Crystal; Space group; Case; Functional; Remark; Result
TiHf5N5(100) surface; C2/m, monoclinic; 9.4 Å film; HSEsol; -; work function 3.35 eV
NiV12; R-3m, rhombohedral; -; r²SCAN; -; "magnetisation 0.078 T; spin polarisation at Fermi level 19 %"
PtMg2BaSi; I4mm, tetragonal; -; r²SCAN; -; "permittivity at 633 nm (ε1) -1.7; permittivity at 633 nm (ε2) 19"
CrMn2I6; C2/m; +1% biaxial strain in the (001) plane, other dimensions held; rev-vdW-DF2; -; "largest spin moment on one atom 4.338 μB; energy relative to the unstrained cell 1.173 meV/atom; mean in-plane stress, positive in tension 0.602 GPa"
RbPH2Cl8; P-1, triclinic; -; r²SCAN+rVV10; -; distance to the next valence band 0.09 eV
LaIr4Si2; P42/mnm; -; r²SCAN; -; states at the Fermi level 0.46 per eV per atom
FeN; Pmmn, orthorhombic; -; HSE; -; calculated band gap 1.78 eV
Sr2MoO4; Immm; -; r²SCAN+U; -; "lowest optical vibration at Γ in either order 98 cm⁻¹; spin-phonon shift at Γ 49 cm⁻¹"
monoclinic LiCsSO4; -; -; r²SCAN; -; mean electron effective mass 0.54 electron masses
VCsF3; Pm-3m, cubic; -; r²SCAN+U; -; mean spins with what they induce (V) 3 μB
In2BiTe4; P4/nnc, tetragonal; p-type conduction; r²SCAN with spin–orbit coupling; The undoped crystal's own electrons and holes change the coefficient by 10 μV/K or more up to 10¹⁸ per cm³ at 900 K, and the second set's often at heavier doping and lower temperature too. Those values hang on the gap, and on giving electrons and holes the same relaxation time. r2SCAN usually makes a gap too narrow. HSE06 gives these bands a gap of 1.17 eV; "Seebeck coefficient at 300 K (doping 1e+18 per cm³) 509 μV/K; Seebeck coefficient at 300 K (doping 1e+19 per cm³) 313 μV/K; Seebeck coefficient at 300 K (doping 1e+20 per cm³) 132 μV/K; Seebeck coefficient at 300 K (doping 1e+21 per cm³) 25 μV/K"
MgPt3O6; Cmmm; at 300 K; r²SCAN; -; "lattice thermal conductivity 30 W/(m K); isotopically pure lattice thermal conductivity 31 W/(m K); lattice thermal conductivity in 100 nm grains 14 W/(m K); lattice thermal diffusivity 11 mm²/s; isochoric heat capacity 2.67 MJ/(m³ K); heat capacity weighted anharmonic linewidth percent of frequency 0.96"
AgLaCaTeSe2; Cmcm, orthorhombic; -; r²SCAN+rVV10; -; calculated least direct gap with spin-orbit coupling 1.37 eV
ZnMg3O4; P-6m2, hexagonal; +0.75% biaxial strain in the (0001) plane; rigid-ion Morse (force field); -; volume 11.3 Å³ per atom
GeTe; P3m1; sheet, 2 layers; rVV10; doubtful; surface ionization energy 5.13 eV
Cd2As3I; C2/c, monoclinic; p-type conduction; r²SCAN with spin–orbit coupling; The undoped crystal's own electrons and holes change the coefficient by 10 μV/K or more up to 10¹⁸ per cm³ at 900 K, and the second set's often at heavier doping and lower temperature too. Those values hang on the gap, and on giving electrons and holes the same relaxation time. r2SCAN usually makes a gap too narrow. HSE06 gives these bands a gap of 1.44 eV; "Seebeck coefficient at 300 K (doping 1e+18 per cm³) 504 μV/K; Seebeck coefficient at 300 K (doping 1e+19 per cm³) 310 μV/K; Seebeck coefficient at 300 K (doping 1e+20 per cm³) 148 μV/K; Seebeck coefficient at 300 K (doping 1e+21 per cm³) 79 μV/K"
TbMoO4Br; P-1; -; r²SCAN; -; hole mass (along a) 0.39 m_e
InBiS; Pnma, orthorhombic; -; r²SCAN shifted to the HSE06 gap with spin–orbit coupling; -; "calculated onset above band gap 0.18 eV; onset of direct absorption at 10 per μm 1.14 eV; direct absorption at 589 nm 26 per μm; efficiency of an ideal solar cell 0.5 μm thick by direct absorption 17.3 %"
Li3NaSiO4; I41/a, tetragonal; thulium at the sodium position (Tm_Na); r²SCAN with HSE06 band edges; further charges may be stable; "zero phonon line (hole capture at charge +1) 5.16 eV; relaxation energy (hole capture at charge +1) 1.46 eV; mean phonon energy (hole capture at charge +1) 51 meV; lower bound on the Huang Rhys factor (hole capture at charge +1) 29.0; classical barrier to nonradiative capture (hole capture at charge +1) 2.33 eV; emission peak if radiative (hole capture at charge +1) 3.69 eV"
NiCu2Ge; I4/mmm, tetragonal; -; r²SCAN; -; "electrons per atom (filled shells, Ge 4p) 3.2; band centre from the Fermi level (filled shells, Ge 4p) -4.61 eV"
Hg4CdSe3Te2; Cm, monoclinic; neutral vacant tellurium site (Va_Te) (next to 2 Cd and 2 Hg), 30-atom cell; r²SCAN; -; "calculated widest gap near the Fermi level 0.455 eV; calculated gap between filled and empty levels 0.455 eV"
Pb2ZnMgAs4; I-4, tetragonal; -; HSE; doubtful: it includes the strain energy of another functional's geometry; formation energy -0.16 eV per atom
AcTl2SbTe4; P2/m, monoclinic; -; r²SCAN+rVV10; -; "electrons per atom (filled shells, Sb 5s) 1.9; band centre from the valence band top (filled shells, Sb 5s) -9.04 eV; electrons per atom (filled shells, Sb 5p) 2.6; electrons per atom (filled shells, Te 5s) 1.7; band centre from the valence band top (filled shells, Te 5s) -10.89 eV; electrons per atom (filled shells, Te 5p) 4.4"
Hf4Nb4NiPd3; I4mm; -; SevenNet-0 (machine-learned potential); -; volume 18.0 Å³ per atom
Nb4SiTe4; Pbam, orthorhombic; at 300 K; r²SCAN+rVV10; -; "median speed (heat carriers along the best direction) 2.2 km/s; median lifetime (heat carriers along the best direction) 29 ps"
InNiCo2N; P4/mmm, tetragonal; -; r²SCAN; -; "field gradient Vzz (N) 2.00 ×10²¹ V/m²; field gradient's asymmetry (N) 0.00; quadrupole coupling size (N) 0.988 MHz; highest NQR line (N) 0.741 MHz"
Zn4Au5Zr; P4/mmm, tetragonal; -; r²SCAN; -; volume 16.4 Å³ per atom
Ir8Li3ZnGe4; I4/mmm; -; mBEEF; -; density of states within about 0.4 eV of the Fermi level 0.226 states/eV per atom
Th3N4(0001)/SrTiO3(100) interface; -; -; r²SCAN+rVV10; -; "work of separation 1.40 J/m²; shortest distance across 1.87 Å; interface dipole -0.586 eV"
AlMnCa2Se5; Cmc21, orthorhombic; at 300 K; r²SCAN; "metallic, and in good metals electrons carry most of the heat; the lattice part leaves out scattering by electrons, so may be too high"; "lattice thermal conductivity (a) 1.9 W/(m K); lattice thermal conductivity (b) 0.62 W/(m K); lattice thermal conductivity (c) 0.76 W/(m K)"
Hf7TiO16; P1; -; r²SCAN; -; bulk modulus 159 GPa
defect chalcopyrite CdAl2Te4; I-4; Li on Cd's site; r²SCAN+rVV10 with HSE06 band edges; further charges may be stable; "transition level above valence band (0/-1) 0.40 eV; transition level below conduction band (0/-1) 2.18 eV"